{"compound": "Sc₂Pd₃Cu₄", "space_group": "C2/m, no. 12", "method": "r2SCAN", "electrons per atom (filled shells, Sc 3d)": 1.9, "band centre from the Fermi level (filled shells, Sc 3d) [eV]": -2.69, "electrons per atom (filled shells, Pd 4d)": 9.4, "band centre from the Fermi level (filled shells, Pd 4d) [eV]": -3.38, "electrons per atom (filled shells, Cu 3d)": 9.7, "band centre from the Fermi level (filled shells, Cu 3d) [eV]": -2.86}
{"compound": "Cs₂SnNb₆Cl₁₈", "space_group": "R3̄, no. 148", "method": "r2SCAN+rVV10", "electrons per atom (filled shells, Cs 5p)": 6.0, "band centre from the valence band top (filled shells, Cs 5p) [eV]": -8.34, "electrons per atom (filled shells, Sn 5s)": 1.9, "band centre from the valence band top (filled shells, Sn 5s) [eV]": -5.35, "electrons per atom (filled shells, Sn 5p)": 1.3, "electrons per atom (filled shells, Nb 4d)": 3.8}
{"compound": "Ag₁₄AuSn", "space_group": "Amm2, no. 38", "method": "r2SCAN", "electrons per atom (filled shells, Sn 5p)": 3.2, "band centre from the Fermi level (filled shells, Sn 5p) [eV]": -3.67}
{"compound": "Ba₂La₄Bi₃N₂", "space_group": "I4/mmm, no. 139", "method": "r2SCAN+rVV10", "electrons per atom (filled shells, Ba 5p)": 5.9, "band centre from the Fermi level (filled shells, Ba 5p) [eV]": -14.04, "electrons per atom (filled shells, La 5d)": 1.8, "band centre from the Fermi level (filled shells, La 5d) [eV]": -2.44, "electrons per atom (filled shells, La 4f)": 0.2, "band centre from the Fermi level (filled shells, La 4f) [eV]": -1.93}
{"compound": "LiPbBiCl₆", "space_group": "P3̄1c, no. 163", "method": "r2SCAN+rVV10", "electrons per atom (filled shells, Pb 6s)": 2.0, "band centre from the valence band top (filled shells, Pb 6s) [eV]": -6.21, "electrons per atom (filled shells, Pb 6p)": 1.2, "electrons per atom (filled shells, Bi 6s)": 2.0, "band centre from the valence band top (filled shells, Bi 6s) [eV]": -9.20, "electrons per atom (filled shells, Bi 6p)": 1.8}
{"compound": "Ag4TeSe", "space_group": "C2/c", "method": "r2SCAN", "electrons per atom (filled shells, Se 4p)": 4.9, "band centre from the Fermi level (filled shells, Se 4p) [eV]": -3.39}
{"compound": "ScAsO₄·H₂O", "space_group": "P1̄, no. 2", "method": "r2SCAN", "electrons per atom (filled shells, Sc 3d)": 1.1, "band centre from the valence band top (filled shells, Sc 3d) [eV]": -2.73, "electrons per atom (filled shells, H 1s)": 0.4, "band centre from the valence band top (filled shells, H 1s) [eV]": -6.63, "electrons per atom (filled shells, As 4s)": 0.5, "band centre from the valence band top (filled shells, As 4s) [eV]": -7.98}
{"compound": "Ba₂Pd₆AuB", "space_group": "R3̄m, no. 166", "method": "r2SCAN", "electrons per atom (filled shells, Ba 5p)": 6.0, "band centre from the Fermi level (filled shells, Ba 5p) [eV]": -13.46, "electrons per atom (filled shells, Pd 4d)": 9.4, "band centre from the Fermi level (filled shells, Pd 4d) [eV]": -2.72, "electrons per atom (filled shells, Au 5d)": 9.7, "band centre from the Fermi level (filled shells, Au 5d) [eV]": -4.39}
{"compound": "Na3GaCr2O6", "space_group": "C2/m", "method": "r2SCAN+U", "electrons per atom (filled shells, Ga 4s)": 0.5, "band centre from the valence band top (filled shells, Ga 4s) [eV]": -5.91, "electrons per atom (filled shells, Ga 4p)": 0.7, "band centre from the valence band top (filled shells, Ga 4p) [eV]": -4.28, "electrons per atom (filled shells, Cr 3d)": 4.1, "band centre from the valence band top (filled shells, Cr 3d) [eV]": -1.84}
{"compound": "Mn₂P₂O₇", "space_group": "P2₁/c, no. 14", "method": "r2SCAN+U", "electrons per atom (filled shells, Mn 3d)": 5.2, "band centre from the valence band top (filled shells, Mn 3d) [eV]": -2.27, "electrons per atom (filled shells, P 3p)": 0.9, "band centre from the valence band top (filled shells, P 3p) [eV]": -6.45, "electrons per atom (filled shells, O 2p)": 4.9, "band centre from the valence band top (filled shells, O 2p) [eV]": -4.32}
{"compound": "Al₂SbP", "space_group": "I4̄2d, no. 122", "method": "r2SCAN+rVV10", "electrons per atom (filled shells, Al 3p)": 1.8, "electrons per atom (filled shells, Sb 5s)": 1.4, "band centre from the valence band top (filled shells, Sb 5s) [eV]": -9.07, "electrons per atom (filled shells, Sb 5p)": 3.7, "band centre from the valence band top (filled shells, Sb 5p) [eV]": -2.16, "electrons per atom (filled shells, P 3p)": 4.0}
{"compound": "Hf₄IrCu₃", "space_group": "Pmmm, no. 47", "method": "r2SCAN", "electrons per atom (filled shells, Hf 5d)": 3.2, "band centre from the Fermi level (filled shells, Hf 5d) [eV]": -2.54, "electrons per atom (filled shells, Ir 5d)": 7.9, "band centre from the Fermi level (filled shells, Ir 5d) [eV]": -3.63, "electrons per atom (filled shells, Cu 3d)": 9.6, "band centre from the Fermi level (filled shells, Cu 3d) [eV]": -3.47}
{"compound": "Au₂HfTe₃", "space_group": "C2/m, no. 12", "method": "r2SCAN+rVV10", "electrons per atom (filled shells, Te 5p)": 4.4, "band centre from the valence band top (filled shells, Te 5p) [eV]": -3.30}
{"compound": "Ba₂AgZnSn₂", "space_group": "P6̄m2, no. 187", "method": "r2SCAN", "electrons per atom (filled shells, Sn 5s)": 1.7, "band centre from the Fermi level (filled shells, Sn 5s) [eV]": -6.82, "electrons per atom (filled shells, Sn 5p)": 4.0, "band centre from the Fermi level (filled shells, Sn 5p) [eV]": -1.29}